DFT results

orthorhombic NiPtZn2 (Pmmn, No. 59) by DFT (r2SCAN) -> Vzz at the Ni nucleus 0.41 ×10²¹ V/m², asymmetry parameter of the electric field gradient at Ni 0.89, abs(CQ) for Ni 1.63 MHz, frequency of the uppermost Ni NQR line 0.914 MHz, Vzz at the Zn nucleus 0.81 ×10²¹ V/m², asymmetry parameter of the electric field gradient at Zn 0.08
trigonal BiTiGeO6 (P-31c, No. 163) by DFT (r2SCAN) -> Vzz at the Bi nucleus -6.65 ×10²¹ V/m², asymmetry parameter of the electric field gradient at Bi 0.00, abs(CQ) for Bi 67.9 MHz, frequency of the uppermost Bi NQR line 11.3 MHz, Vzz at the Ti nucleus 3.07 ×10²¹ V/m², asymmetry parameter of the electric field gradient at Ti 0.00
tetragonal Y4Ru3Pd (P4/mmm, No. 123) by DFT (r2SCAN) -> Vzz at the Pd nucleus -5.14 ×10²¹ V/m², asymmetry parameter of the electric field gradient at Pd 0.00, abs(CQ) for Pd 82.1 MHz, frequency of the uppermost Pd NQR line 24.6 MHz
monoclinic C13H12BrF3O2 (P21, No. 4) by r2SCAN+rVV10 -> Vzz at the Br nucleus 73.2 ×10²¹ V/m², asymmetry parameter of the electric field gradient at Br 0.15, abs(CQ) for Br 547 MHz, frequency of the uppermost Br NQR line 274 MHz
hexagonal Ti3Cr2Ge3 (P63/mcm, No. 193) by DFT (r2SCAN) -> Vzz at the Ti nucleus -1.65 ×10²¹ V/m², asymmetry parameter of the electric field gradient at Ti 0.86, abs(CQ) for Ti 9.83 MHz, frequency of the uppermost Ti NQR line 1.94 MHz, Vzz at the Cr nucleus -0.88 ×10²¹ V/m², asymmetry parameter of the electric field gradient at Cr 0.00
orthorhombic Ti4W2Ge5 (Ibam, No. 72) by DFT (r2SCAN) -> Vzz at the W nucleus -24.8 ×10²¹ V/m², asymmetry parameter of the electric field gradient at W 0.77
tetragonal Sr2IrC (I-42d, No. 122) by DFT (r2SCAN) -> Vzz at the Sr nucleus -15.9 ×10²¹ V/m², asymmetry parameter of the electric field gradient at Sr 0.17, abs(CQ) for Sr 117 MHz, frequency of the uppermost Sr NQR line 19.5 MHz, Vzz at the C nucleus -5.74 ×10²¹ V/m², asymmetry parameter of the electric field gradient at C 0.00
orthorhombic Bi2PdO4 (Pbca, No. 61) by DFT (r2SCAN) -> Vzz at the Bi nucleus -56.0 ×10²¹ V/m², asymmetry parameter of the electric field gradient at Bi 0.22, abs(CQ) for Bi 571 MHz, frequency of the uppermost Bi NQR line 94.8 MHz
AgV3O8 (P-3m1) by DFT (r2SCAN) -> Vzz at the Ag nucleus -5.25 ×10²¹ V/m², asymmetry parameter of the electric field gradient at Ag 0.00
Ti4MnN2 (Cmcm) by DFT (r2SCAN) -> Vzz at the Mn nucleus 2.62 ×10²¹ V/m², asymmetry parameter of the electric field gradient at Mn 0.69, abs(CQ) for Mn 20.9 MHz, frequency of the uppermost Mn NQR line 5.81 MHz, Vzz at the N nucleus 0.30 ×10²¹ V/m², asymmetry parameter of the electric field gradient at N 0.87
tetragonal Sr2La4Sb3O2 (I4/mmm, No. 139) by r2SCAN+rVV10 -> Vzz at the Sr nucleus -5.96 ×10²¹ V/m², asymmetry parameter of the electric field gradient at Sr 0.00, abs(CQ) for Sr 44.0 MHz, frequency of the uppermost Sr NQR line 7.33 MHz, Vzz at the La nucleus -11.5 ×10²¹ V/m², asymmetry parameter of the electric field gradient at La 0.42
monoclinic Cs3CuF6 (C2/m, No. 12) by DFT (r2SCAN) -> Vzz at the Cu nucleus 0.036 ×10²¹ V/m², asymmetry parameter of the electric field gradient at Cu 0.65, abs(CQ) for Cu 0.191 MHz, frequency of the uppermost Cu NQR line 0.102 MHz